When the (010) surface of AgZnGaSe3 (Cm) (ending in AgZnGaSe3 over AgZnGaSe3, from the bulk band edges) is calculated with r2SCAN+rVV10, the conduction band minimum below the vacuum level is 4.7 eV.
We ran HSE06 hybrid DFT on defect chalcopyrite HgAl2Te4(100) (Te termination above half a layer of Te and HgAl2, from the bulk band edges) and found that its conduction band minimum below the vacuum level is 4.2 eV.
When CsPO2H2(010) (Pnma) (9.9 Å film) is calculated with v2-sregTM, the conduction band minimum below the vacuum level is 0.6 eV.
When Ba5In2Al2IrO13Cl(0001) (P63/mmc) (half a layer of BaOCl termination above Al, from the bulk band edges) is calculated with r2SCAN meta-GGA, the conduction band minimum below the vacuum level is 4.2 eV.